First-principles data

## CsCuBeS2 (space group Cmme)
DFT-r2SCAN results
mass per unit volume: 3.98 g cm⁻³
crystal binding energy relative to isolated atoms: 3.87 eV/atom

## cubic perovskite thallium cadmium fluoride
DFT-r2SCAN results
mass per unit volume: 7.24 g cm⁻³
decomposition energy (negative if stable): -2 meV/atom
experiment: density 7.309 g/cm³ (perovskite (cubic), 298 K, X-ray)

## TaIr2Zn (space group I4/mmm)
DFT-PBEsol results
mass per unit volume: 17.89 g cm⁻³
density of states at the Fermi energy: 0.28 per eV per atom

## SrRuN2 (space group P4/mmm)
DFT-r2SCAN results
mass per unit volume: 6.24 g cm⁻³
decomposition energy (negative if stable): 73 meV/atom
crystal binding energy relative to isolated atoms: 4.83 eV/atom
density of states at the Fermi energy: 0.41 per eV per atom

## LiZrNi2H5 (space group P4/mmm)
DFT-PBEsol results
mass per unit volume: 5.18 g cm⁻³
density of states at the Fermi energy: 0.28 per eV per atom

## Pt2ZrF8 (space group I422)
DFT-r2SCAN results
mass per unit volume: 7.02 g cm⁻³
decomposition energy (negative if stable): 161 meV/atom
crystal binding energy relative to isolated atoms: 4.52 eV/atom

## WAl5 (space group P6322)
DFT-r2SCAN results
mass per unit volume: 5.84 g cm⁻³
decomposition energy (negative if stable): -25 meV/atom
crystal binding energy relative to isolated atoms: 4.50 eV/atom
density of states at the Fermi energy: 0.15 per eV per atom
experiment: WAl5 (P63): density 5.742 g/cm³ (X-ray)

## Sr2CrMoO6 (space group P21/c)
r2SCAN+U results
mass per unit volume: 5.77 g cm⁻³
decomposition energy (negative if stable): -8 meV/atom

## Ti2Ni2In (space group P42/mnm)
DFT-r2SCAN results
mass per unit volume: 7.40 g cm⁻³
decomposition energy (negative if stable): -73 meV/atom
crystal binding energy relative to isolated atoms: 4.66 eV/atom
density of states at the Fermi energy: 0.63 per eV per atom

## Li2CdSiO4 (space group I-42m)
DFT-r2SCAN results
mass per unit volume: 4.23 g cm⁻³
crystal binding energy relative to isolated atoms: 4.91 eV/atom

## Zn4SSe3 (space group Cm)
DFT-PBE results
mass per unit volume: 4.842 g cm⁻³
average nearest-neighbor distance: 2.424 Å
unit-cell parameter a: 14.85 Å
lattice parameter b: 4.001 Å
c lattice constant: 6.926 Å
β (conventional cell): 117.8 degrees

## K2Hg2I (space group P63/mmc)
r2SCAN+rVV10 results
mass per unit volume: 5.46 g cm⁻³
decomposition energy (negative if stable): 93 meV/atom
crystal binding energy relative to isolated atoms: 1.71 eV/atom
density of states at the Fermi energy: 0.36 per eV per atom

## YbGaSn (space group P63/mmc)
BEEF-vdW results
mass per unit volume: 7.68 g cm⁻³
density of states at the Fermi energy: 0.26 per eV per atom

## PdAu2I2Cl2 (space group P-1)
r2SCAN+rVV10 results
mass per unit volume: 7.13 g cm⁻³
decomposition energy (negative if stable): 42 meV/atom
crystal binding energy relative to isolated atoms: 2.80 eV/atom

## CaMgGe (space group Pnma)
DFT-r2SCAN results
mass per unit volume: 3.28 g cm⁻³
crystal binding energy relative to isolated atoms: 3.22 eV/atom

## ordered Ga0.5Al0.5Sb (space group P-4m2)
DFT-PBEsol results
mass per unit volume: 4.904 g cm⁻³
average nearest-neighbor distance: 2.653 Å
unit-cell parameter a: 4.338 Å
c lattice constant: 6.121 Å
avg. NN distance at the Sb site (4 neighbors): 2.655 Å